{"formula": "orthorhombic TiSn2Se4", "sg": "Pbam, orthorhombic", "xc": "r²SCAN+rVV10", "bulk modulus K [GPa]": 21}
{"formula": "rhombohedral Ba7Pt(BO3)6", "sg": "R-3, rhombohedral", "xc": "r²SCAN", "298 K rms displacement ⟨u_c²⟩^(1/2) of oxygen atoms [Å]": 0.099, "rms displacement of O perpendicular to c at 298 K [Å]": 0.106}
{"formula": "orthorhombic Cu6SnWSe4S4", "sg": "Imm2, orthorhombic", "xc": "PBEsol", "calculated minimum direct energy gap [eV]": 0.148}
{"formula": "Zr5Sn3O", "sg": "P63/mcm", "xc": "r²SCAN", "density ρ [g/cm^3]": 7.74, "E_compound − E_competing phases [meV per atom]": 13, "cohesive energy of the solid [eV/atom]": 5.71, "density of states at the Fermi energy [per eV per atom]": 0.55}
{"formula": "epsilon-silver vanadium oxide", "xc": "r²SCAN", "density ρ [g/cm^3]": 4.86, "E_compound − E_competing phases [meV per atom]": 4, "cohesive energy of the solid [eV/atom]": 5.39}
{"formula": "tetragonal Fr3KSe2", "sg": "P-4m2, tetragonal", "xc": "r²SCAN+rVV10", "conduction-band density-of-states effective mass [m_0]": 0.29, "effective density of states in the conduction band at 300 K [cm^-3]": 4e+18, "energy separation between the two lowest conduction bands [eV]": 1.08, "effective mass of holes [m_0]": 2.1, "m_dh* [m_0]": 2.0, "effective valence band density of states (300 K) [cm^-3]": 6.8e+19}
{"formula": "ferrielectric copper indium thiophosphate", "xc": "r²SCAN+rVV10", "G-modulus [GPa]": 20.8, "elastic modulus [GPa]": 51.8, "Poisson's ratio (μ)": 0.25, "density ρ [g/cm^3]": 3.41, "hydrostatic bulk modulus [GPa]": 27.3, "A_U": 4.1}
{"formula": "hexagonal Y6RhIn2", "sg": "P-62m, hexagonal", "xc": "r²SCAN", "elastic tensor component C11 [GPa]": 87.8, "elastic tensor component C12 [GPa]": 41.5, "elastic tensor component C13 [GPa]": 44.6, "elastic tensor component C33 [GPa]": 84.7, "elastic tensor component C44 [GPa]": 31.4}
{"formula": "orthorhombic RbAuS", "sg": "Cmcm, orthorhombic", "xc": "evGW0@PBEsol", "calculated minimum direct energy gap [eV]": 3.490}
{"formula": "tetragonal La4As3Se", "sg": "I4/mmm, tetragonal", "xc": "r²SCAN+rVV10", "lanthanum 5d occupation number per atom": 1.9, "lanthanum 4f occupation number per atom": 0.2, "lanthanum 4f band centre (filled states only, Fermi level at zero) [eV]": -2.16, "arsenic 4s occupation number per atom": 1.5, "arsenic 4s band centre (filled states only, Fermi level at zero) [eV]": -10.34, "arsenic 4p occupation number per atom": 3.8}
{"formula": "rhombohedral AuVS2", "sg": "R-3m, rhombohedral", "xc": "SevenNet-l3i5 (machine-learned potential)", "minimum optical phonon frequency ω_min at the Γ point (imaginary modes negative) [cm⁻¹]": 62.18}
{"formula": "CaLa6Mg2", "sg": "C2/m", "xc": "r²SCAN", "elastic tensor component C44 [GPa]": 24.8, "elastic tensor component C55 [GPa]": 15.6, "elastic tensor component C66 [GPa]": 22.6, "elastic tensor component C15 [GPa]": -6.6, "elastic tensor component C25 [GPa]": 1.3, "elastic tensor component C35 [GPa]": 6.2}